Computed values

Ca₅YZn₆ (space group Cmmm) by r2SCAN → ρ (I ∥ a) at 300 K 24 μΩ-cm, ρ_b(300 K) 25 μΩ-cm, ρ_c(300 K) 27 μΩ-cm
η-Ta₂N₃ (space group Pnma), oxygen interstitial by r2SCAN → O binding energy (one added atom) -1.00 eV, effective volume of one added oxygen atom 12.7 Å3, change in the cell's net magnetic moment due to a single oxygen interstitial 0.00 Bohr magnetons
Al₄GaPAs₄ (space group R3m) by BEEF-vdW → hole conductivity effective mass (directional harmonic mean) 0.209 m_e
TiRhSn (space group Cm) by r2SCAN → enthalpy of formation -0.7 eV/atom
AgCd₂GaSe₄ (space group Pm), electrons by HSE06 + SOC → (S²σ/τ)_max at T = 300 K 1.6 ×10¹⁰ W/(m K² s), (S²σ/τ)_max at T = 600 K 3.6 ×10¹⁰ W/(m K² s), (S²σ/τ)_max at T = 900 K 5.8 ×10¹⁰ W/(m K² s)
Zr₄Ru₃Zn (space group Pmmm) by r2SCAN → average Bader charge of Zr 1.48 e, average Bader charge of Ru -1.67 e, average Bader charge of Zn -0.92 e
Pb₂CdS₂Se (space group Cm), +3% biaxial strain in the (001) plane by r2SCAN → unit-cell edge length a 18.26 Å, b lattice parameter 4.385 Å, cell parameter along the c axis 4.318 Å, volumetric mass density 6.684 g/cm^3, ⟨d_NN⟩ 2.680 Å, distance from lead to the closest atom in its first coordination shell 2.747 Å
Na₂Se (111) (Fm-3m)/Ba₃P₂O₈ (0001) (R-3m) heterojunction by r²SCAN+rVV10 with HSE06 band edges → E_v(Na₂Se) - E_v(Ba₃P₂O₈) 1.92 eV, E_c(Na₂Se) - E_c(Ba₃P₂O₈) -2.19 eV
YbVO₄ (space group I4₁/amd), at 300 K by r2SCAN → cubic-to-harmonic force ratio in percent at classical thermal displacements 14, percentage contribution of four-phonon processes to the scattering of heat-carrying phonons 13, percentage contribution of tunneling to thermal conductivity 8
Mn4Ni5Si3 (space group Amm2) by r2SCAN → average Bader volume of Mn 11.1 Å3, average Bader volume of Ni 12.2 Å3, average Bader volume of Si 12.9 Å3
BaZn₂F₆(10-11) surface (space group P-31m), terminated by F over F and Zn by r2SCAN → surface formation energy 0.5 J m-2
La₆Au₂ON (space group P2₁/c) by r²SCAN+rVV10 → volume 25 Å³ per atom
Ca4RuGa (space group C2/c) by r2SCAN → ε_1 at 633 nm -3.7, Im(ε) at 633 nm 15
Al₆PAs₅ (space group P-4m2) by PET-MAD-S 1.6 (machine-learned potential) → frequency of the lowest Γ-point optical mode (negative values denote imaginary frequencies) 66.55 cm-1, average lattice thermal conductivity at 300 K 56.64 W/mK, κ_lat ⊥ c at 300 K 62.78 W/mK, lattice thermal conductivity parallel to c (300 K) 44.37 W/mK, mean phonon thermal conductivity κ_ph at 300 K, excluding phonon-isotope scattering 56.64 W/mK
ZrRhZn (space group Cmcm), (001) surface, ending in half a plane of Zn over ZrRh by r2SCAN → electron work function 4.1 eV
CrV(PO₄)₂F₂ (space group P-1), at 300 K by r²SCAN+U → lattice contribution to the thermal conductivity 9.5 W/mK, lattice thermal conductivity κ_pure of isotopically pure material 9.5 W/mK, lattice thermal conductivity including grain-boundary scattering (100 nm grains) 6.8 W/mK, lattice thermal diffusivity 4.0 mm²/s, C_V 2.37 MJ/(m³ K), mode-heat-capacity-weighted average anharmonic linewidth as a percentage of frequency 1.3